* amorphous 80.2SnO2–7Ga2O3–12.8ZnO (mol%): r2SCAN+rVV10 (remark: a learned potential made the glass) ion-clamped dielectric constant 4.25, zero-frequency dielectric constant 14.4
* amorphous Ge44Se38Te18: r2SCAN+rVV10 (remark: a learned potential made the glass) ion-clamped dielectric constant 11.7, zero-frequency dielectric constant 20.0
* amorphous 40.6B2O3–55.1CaO–4.3Al2O3 (mol%): r2SCAN+rVV10 (remark: a learned potential made the glass) ion-clamped dielectric constant 2.70, zero-frequency dielectric constant 8.79
* amorphous Si23Ag20S57: r2SCAN+rVV10 (remark: a learned potential made the glass) ion-clamped dielectric constant 5.59, zero-frequency dielectric constant 9.89
* amorphous B62N29C9 (mass density 3.236 g cm⁻³): r2SCAN+rVV10 (remark: a learned potential made the glass; the glass is under strong stress) ion-clamped dielectric constant 9.05, zero-frequency dielectric constant 15.1
* amorphous 30.7Nb2O5–61.4TiO2–7.8SiO2 (mol%): r2SCAN+rVV10 (remark: a learned potential made the glass) ion-clamped dielectric constant 4.92, zero-frequency dielectric constant 25.8
* amorphous Al0.52Hf0.32Si0.16O1.491N0.166: r2SCAN+rVV10 (remark: a learned potential made the glass) ion-clamped dielectric constant 3.50, zero-frequency dielectric constant 12.0
* amorphous La0.59Si0.36Al0.05O1.201N0.319: r2SCAN+rVV10 (remark: a learned potential made the glass) ion-clamped dielectric constant 3.95, zero-frequency dielectric constant 20.0
* amorphous 27.4Ga2O3–51SnO2–21.7ZnO (mol%): r2SCAN+rVV10 (remark: a learned potential made the glass) ion-clamped dielectric constant 3.98, zero-frequency dielectric constant 14.7
* amorphous 62.8In2O3–14.2Ga2O3–23MgO (mol%): r2SCAN+rVV10 (remark: a learned potential made the glass) ion-clamped dielectric constant 4.28, zero-frequency dielectric constant 15.8
* amorphous Al64Zn36 oxide: r2SCAN+rVV10 (remark: a learned potential made the glass) ion-clamped dielectric constant 3.05, zero-frequency dielectric constant 9.32
* amorphous Si45C23H21N11 (mass density 2.408 g cm⁻³): r2SCAN+rVV10 (remark: a learned potential made the glass) ion-clamped dielectric constant 6.63, zero-frequency dielectric constant 9.82
* amorphous Ga28Si20Ge8Se44: r2SCAN+rVV10 (remark: a learned potential made the glass) ion-clamped dielectric constant 9.26, zero-frequency dielectric constant 13.9